Simulation summary

Compound; Symmetry; Theory; Result
Fe4Ba2CP3; Amm2, #38; DFT-r2SCAN; "E_above_hull 104 meV/atom; cohesive energy (E_coh) 4.61 eV/atom; DOS(EF) 0.33 per eV per atom; Sommerfeld parameter γ from the bare DOS at EF 7.9 mJ/(mol K²); calculated density 5.61 g/cc"
ZnRuCa4; C2/c, #15; DFT-r2SCAN; "E_above_hull 88 meV/atom; cohesive energy (E_coh) 2.69 eV/atom; DOS(EF) 0.71 per eV per atom; Sommerfeld parameter γ from the bare DOS at EF 10.02 mJ/(mol K²); calculated density 3.09 g/cc"
PtAuGa2; Pmc21; DFT-r2SCAN; "E_above_hull 0.0 meV/atom; cohesive energy (E_coh) 4.18 eV/atom; DOS(EF) 0.29 per eV per atom; Sommerfeld parameter γ from the bare DOS at EF 2.72 mJ/(mol K²); calculated density 13.19 g/cc; SOC-corrected formation energy -0.474 eV/atom"
NpAg3I2Br6; C2/m, #12; r²SCAN+rVV10; "E_above_hull 26 meV/atom; cohesive energy (E_coh) 3.03 eV/atom; DOS(EF) 0.43 per eV per atom; Sommerfeld parameter γ from the bare DOS at EF 12.2 mJ/(mol K²); calculated density 5.86 g/cc; SOC-corrected formation energy -0.850 eV/atom"
Sc7Cs2CCl18; R-3, #148; r²SCAN+rVV10; "E_above_hull 0.0 meV/atom; cohesive energy (E_coh) 4.64 eV/atom; DOS(EF) 0.40 per eV per atom; Sommerfeld parameter γ from the bare DOS at EF 26.3 mJ/(mol K²); calculated density 3.02 g/cc"
Sr2IrPd3Ga4; P-4m2; DFT-r2SCAN; "E_above_hull 20 meV/atom; cohesive energy (E_coh) 4.16 eV/atom; DOS(EF) 0.41 per eV per atom; Sommerfeld parameter γ from the bare DOS at EF 9.7 mJ/(mol K²); calculated density 8.18 g/cc; SOC-corrected formation energy -0.720 eV/atom"
Sc6Ge2PS3; C2/m; DFT-r2SCAN; "E_above_hull 11 meV/atom; cohesive energy (E_coh) 5.36 eV/atom; DOS(EF) 0.20 per eV per atom; Sommerfeld parameter γ from the bare DOS at EF 5.8 mJ/(mol K²); calculated density 3.93 g/cc"
PtRhScY; P4mm, #99; DFT-r2SCAN; "E_above_hull 104 meV/atom; cohesive energy (E_coh) 5.93 eV/atom; DOS(EF) 0.50 per eV per atom; Sommerfeld parameter γ from the bare DOS at EF 4.68 mJ/(mol K²); calculated density 9.53 g/cc; SOC-corrected formation energy -1.092 eV/atom"
IrB3; P63/mmc, #194; DFT-r2SCAN; "E_above_hull 110 meV/atom; cohesive energy (E_coh) 6.45 eV/atom; DOS(EF) 0.41 per eV per atom; Sommerfeld parameter γ from the bare DOS at EF 3.92 mJ/(mol K²); calculated density 10.93 g/cc; SOC-corrected formation energy -0.020 eV/atom"
BiInAu5; P4/mmm, #123; DFT-r2SCAN; "E_above_hull 70 meV/atom; cohesive energy (E_coh) 3.13 eV/atom; DOS(EF) 0.33 per eV per atom; Sommerfeld parameter γ from the bare DOS at EF 5.46 mJ/(mol K²); calculated density 14.77 g/cc; SOC-corrected formation energy 0.007 eV/atom"
Cu7AgF12; Im-3, #204; DFT-r2SCAN; "E_above_hull 83 meV/atom; cohesive energy (E_coh) 3.60 eV/atom; DOS(EF) 0.57 per eV per atom; Sommerfeld parameter γ from the bare DOS at EF 27.0 mJ/(mol K²); calculated density 5.61 g/cc"
SrAcCu2F8; I-4; DFT-r2SCAN; "E_above_hull 117 meV/atom; cohesive energy (E_coh) 4.84 eV/atom; DOS(EF) 0.85 per eV per atom; Sommerfeld parameter γ from the bare DOS at EF 24.1 mJ/(mol K²); calculated density 5.37 g/cc; SOC-corrected formation energy -3.164 eV/atom"
MnRu5; P-62m; DFT-r2SCAN; "E_above_hull 46 meV/atom; cohesive energy (E_coh) 5.78 eV/atom; DOS(EF) 0.69 per eV per atom; Sommerfeld parameter γ from the bare DOS at EF 9.78 mJ/(mol K²); calculated density 11.57 g/cc"
SnBa3; P63/m, #176; DFT-r2SCAN; "E_above_hull 60 meV/atom; cohesive energy (E_coh) 2.86 eV/atom; DOS(EF) 0.57 per eV per atom; Sommerfeld parameter γ from the bare DOS at EF 5.36 mJ/(mol K²); calculated density 4.79 g/cc; SOC-corrected formation energy -0.518 eV/atom"
GaZn16Mg2; R3m, #160; DFT-r2SCAN; "E_above_hull 43 meV/atom; cohesive energy (E_coh) 1.58 eV/atom; DOS(EF) 0.26 per eV per atom; Sommerfeld parameter γ from the bare DOS at EF 11.8 mJ/(mol K²); calculated density 6.62 g/cc"
Sn2GaY2; C2/m, #12; DFT-r2SCAN; "E_above_hull 83 meV/atom; cohesive energy (E_coh) 4.20 eV/atom; DOS(EF) 0.31 per eV per atom; Sommerfeld parameter γ from the bare DOS at EF 3.60 mJ/(mol K²); calculated density 6.31 g/cc; SOC-corrected formation energy -0.684 eV/atom"
CuZr2Si2; C2/m, #12; DFT-r2SCAN; "E_above_hull 7 meV/atom; cohesive energy (E_coh) 5.73 eV/atom; DOS(EF) 0.42 per eV per atom; Sommerfeld parameter γ from the bare DOS at EF 5.00 mJ/(mol K²); calculated density 6.14 g/cc"
Mo3Se2S2; P1; DFT-r2SCAN; "E_above_hull 41 meV/atom; cohesive energy (E_coh) 4.68 eV/atom; DOS(EF) 0.46 per eV per atom; Sommerfeld parameter γ from the bare DOS at EF 7.63 mJ/(mol K²); calculated density 5.94 g/cc"
Mn3GdBa4O12; R-3m, #166; r²SCAN+U; "E_above_hull 15 meV/atom; DOS(EF) 0.48 per eV per atom; Sommerfeld parameter γ from the bare DOS at EF 22.4 mJ/(mol K²); calculated density 6.30 g/cc"
SnIr2Mg2; Immm, #71; DFT-r2SCAN; "E_above_hull 65 meV/atom; cohesive energy (E_coh) 4.56 eV/atom; DOS(EF) 0.42 per eV per atom; Sommerfeld parameter γ from the bare DOS at EF 4.95 mJ/(mol K²); calculated density 10.09 g/cc; SOC-corrected formation energy -0.356 eV/atom"
V4Mo3Cr; P4/mmm; DFT-r2SCAN; "E_above_hull 34 meV/atom; cohesive energy (E_coh) 4.96 eV/atom; DOS(EF) 0.78 per eV per atom; Sommerfeld parameter γ from the bare DOS at EF 14.80 mJ/(mol K²); calculated density 8.10 g/cc"
Pd6InBi; P4/mmm; DFT-r2SCAN; "E_above_hull 0.0 meV/atom; cohesive energy (E_coh) 4.05 eV/atom; DOS(EF) 0.16 per eV per atom; Sommerfeld parameter γ from the bare DOS at EF 2.96 mJ/(mol K²); calculated density 12.07 g/cc; SOC-corrected formation energy -0.359 eV/atom"
Mg2Ag8In; Imm2; DFT-r2SCAN; "E_above_hull 43 meV/atom; cohesive energy (E_coh) 2.69 eV/atom; DOS(EF) 0.28 per eV per atom; Sommerfeld parameter γ from the bare DOS at EF 7.2 mJ/(mol K²); calculated density 8.40 g/cc"
Pt2Sn; I4/mmm; DFT-r2SCAN; "E_above_hull 58 meV/atom; cohesive energy (E_coh) 5.28 eV/atom; DOS(EF) 0.33 per eV per atom; Sommerfeld parameter γ from the bare DOS at EF 2.37 mJ/(mol K²); calculated density 14.61 g/cc; SOC-corrected formation energy -0.357 eV/atom"